First-principles data

Cu2MgSiSeS3 [#8] | self-consistent phonons (a learned potential corrected by r2SCAN, on DFT's structure as the potential relaxed it when warm) | vibrational entropy at 300 K from SCPH with an r2SCAN-corrected machine-learning potential: 232.0 J/(mol K) | SCPH phonon free energy at 300 K using a machine-learned potential corrected to r2SCAN: -3.0 meV atom⁻¹ | V(300 K) from SCPH with an ML potential corrected to r²SCAN: 19.56 Å³ per atom | anharmonicity measure σ at 300 K from SCPH with an r2SCAN-corrected potential: 0.26
MgCdI4 [#82], temperature: 300 | self-consistent phonons (a learned potential corrected by r2SCAN+rVV10, on DFT's structure as the potential relaxed it when warm) | vibrational entropy at 300 K from SCPH with an r2SCAN-corrected machine-learning potential: 301.2 J/(mol K) | temperature above which the structure is dynamically stable by SCPH with a machine-learning potential corrected to r2SCAN: 0.0 K | degree of anharmonicity σ at 300 K from SCPH with a machine-learned potential corrected to r2SCAN, neglecting zero-point vibrations: 0.29
Mg3ZnN [#221], temperature: 300 | self-consistent phonons (a learned potential corrected by r2SCAN, on DFT's structure as the potential relaxed it when warm) | vibrational entropy at 300 K from SCPH with an r2SCAN-corrected machine-learning potential: 127.5 J/(mol K) | temperature above which the structure is dynamically stable by SCPH with a machine-learning potential corrected to r2SCAN: 0.0 K | degree of anharmonicity σ at 300 K from SCPH with a machine-learned potential corrected to r2SCAN, neglecting zero-point vibrations: 0.22
YSc2Al9 [P4/mmm], temperature: 300 | self-consistent phonons (a learned potential corrected by r2SCAN, on DFT's structure as the potential relaxed it when warm) | vibrational entropy at 300 K from SCPH with an r2SCAN-corrected machine-learning potential: 290 J/(mol K) | temperature above which the structure is dynamically stable by SCPH with a machine-learning potential corrected to r2SCAN: 0.0 K | degree of anharmonicity σ at 300 K from SCPH with a machine-learned potential corrected to r2SCAN, neglecting zero-point vibrations: 0.14
HgGe3Si4As2 [#5] | self-consistent phonons (a learned potential corrected by r2SCAN+rVV10, on DFT's structure as the potential relaxed it when warm) | vibrational entropy at 300 K from SCPH with an r2SCAN-corrected machine-learning potential: 293 J/(mol K) | SCPH phonon free energy at 300 K using a machine-learned potential corrected to r2SCAN: -3.7 meV atom⁻¹ | V(300 K) from SCPH with an ML potential corrected to r²SCAN: 22.26 Å³ per atom | degree of anharmonicity at 300 K (SCPH, machine-learned potential corrected to r2SCAN+rVV10): 0.18
Tl2PtSiS4 [#140], temperature: 300 | self-consistent phonons (a learned potential corrected by r2SCAN+rVV10, on DFT's structure as the potential relaxed it when warm) | vibrational entropy at 300 K from SCPH with an r2SCAN-corrected machine-learning potential: 294.4 J/(mol K) | temperature above which the structure is dynamically stable by SCPH with a machine-learning potential corrected to r2SCAN: 0.0 K | degree of anharmonicity σ at 300 K from SCPH with a machine-learned potential corrected to r2SCAN, neglecting zero-point vibrations: 0.22
La3MgN [#221], temperature: 300 | self-consistent phonons (a learned potential corrected by r2SCAN, on DFT's structure as the potential relaxed it when warm) | vibrational entropy at 300 K from SCPH with an r2SCAN-corrected machine-learning potential: 202.0 J/(mol K) | temperature above which the structure is dynamically stable by SCPH with a machine-learning potential corrected to r2SCAN: 0.0 K | degree of anharmonicity σ at 300 K from SCPH with a machine-learned potential corrected to r2SCAN, neglecting zero-point vibrations: 0.26
Ag2Ga2SeS3 [#5] | self-consistent phonons (a learned potential corrected by r2SCAN, on DFT's structure as the potential relaxed it when warm) | vibrational entropy at 300 K from SCPH with an r2SCAN-corrected machine-learning potential: 286.4 J/(mol K) | SCPH phonon free energy at 300 K using a machine-learned potential corrected to r2SCAN: -27.8 meV atom⁻¹ | V(300 K) from SCPH with an ML potential corrected to r²SCAN: 22.47 Å³ per atom | anharmonicity measure σ at 300 K from SCPH with an r2SCAN-corrected potential: 0.275
Os5AlSi4 [#123], temperature: 300 | self-consistent phonons (a learned potential corrected by r2SCAN, on DFT's structure as the potential relaxed it when warm) | vibrational entropy at 300 K from SCPH with an r2SCAN-corrected machine-learning potential: 264 J/(mol K) | temperature above which the structure is dynamically stable by SCPH with a machine-learning potential corrected to r2SCAN: 0.0 K | degree of anharmonicity σ at 300 K from SCPH with a machine-learned potential corrected to r2SCAN, neglecting zero-point vibrations: 0.20
Mg4CdSe5 [P3m1] | self-consistent phonons (a learned potential corrected by r2SCAN+rVV10, on DFT's structure as the potential relaxed it when warm) | vibrational entropy at 300 K from SCPH with an r2SCAN-corrected machine-learning potential: 344 J/(mol K) | SCPH phonon free energy at 300 K using a machine-learned potential corrected to r2SCAN: -23.9 meV atom⁻¹ | V(300 K) from SCPH with an ML potential corrected to r²SCAN: 26.69 Å³ per atom | degree of anharmonicity at 300 K (SCPH, machine-learned potential corrected to r2SCAN+rVV10): 0.24
Sc2SbS [#166], temperature: 300 | self-consistent phonons (a learned potential corrected by r2SCAN, on DFT's structure as the potential relaxed it when warm) | vibrational entropy at 300 K from SCPH with an r2SCAN-corrected machine-learning potential: 123.2 J/(mol K) | temperature above which the structure is dynamically stable by SCPH with a machine-learning potential corrected to r2SCAN: 0.0 K | degree of anharmonicity σ at 300 K from SCPH with a machine-learned potential corrected to r2SCAN, neglecting zero-point vibrations: 0.21
Ni3Sn-type La3Al [#194], temperature: 300 | self-consistent phonons (a learned potential corrected by r2SCAN, on DFT's structure as the potential relaxed it when warm) | vibrational entropy at 300 K from SCPH with an r2SCAN-corrected machine-learning potential: 187.6 J/(mol K) | temperature above which the structure is dynamically stable by SCPH with a machine-learning potential corrected to r2SCAN: 0.0 K | degree of anharmonicity σ at 300 K from SCPH with a machine-learned potential corrected to r2SCAN, neglecting zero-point vibrations: 0.25